Calculated properties

Crystal & Space group & Method & Result \\
\hline
Nb3WO6 & R3 & HSE12 & cell volume V (hexagonal axes) 332.1 Å³; number of formula units Z 3 \\
CoAl5 & P2/m & PBE & cell volume V 88.07 Å³; number of atoms in the cell 6 \\
Hf4CN3 & Cmmm & PBEsol & cell volume V (16 atoms) 186.0 Å³; volume per atom 11.62 Å³ \\
BaSrTi2N4 & I-4 & PBEsol & cell volume V 255.1 Å³; number of formula units Z 2 \\
LiC & Immm & PBE+D3(BJ) & cell volume V 89.05 Å³; number of atoms in the cell 8 \\
ScCu2 & I4/mmm & PBE & cell volume V (Z = 2) 91.94 Å³ \\
Pb3EuI8 & R-3m & r²SCAN+rVV10 & cell volume V (hexagonal axes, Z = 3) 1536 Å³; volume per atom 42.68 Å³ \\
Fe2Co5Pt3 & P3m1 & PET-OMat-S (machine-learned potential) & cell volume V 128.0 Å³; number of atoms in the cell 10; volume per atom 12.80 Å³ \\
defect chalcopyrite HgGa2Se4 & - & PET-OMAD-S (machine-learned potential) & cell volume V (Z = 2) 354.3 Å³; volume per atom 25.31 Å³ \\
AgZn3InO5 & P1 & r2SCAN & cell volume V 267.3 Å³; number of atoms in the cell 20 \\
CrAs & P6_3/mmc & PBE & cell volume V 64.73 Å³; number of atoms in the cell 4 \\
Ti8CoPd3 & P4/mmm & PBEsol & cell volume V (12 atoms) 180.9 Å³ \\
InGa2B3As6 & P3m1 & PET-OMat-S (machine-learned potential) & cell volume V 231.3 Å³; number of formula units Z 1 \\
C14 ZrAl2 & - & PET-OMATPES (a learned potential that was trained on r²SCAN), at its own relaxed structure and not DFT's & cell volume V 210.6 Å³; number of formula units Z 4 \\
GaSiO2 & P1 & r2SCAN & cell volume V 1310 Å³; number of formula units Z 20 \\
MgCdS2 & Pc & PET-OMat-S+D3(BJ) (machine-learned potential) & cell volume V 180.0 Å³; number of formula units Z 2 \\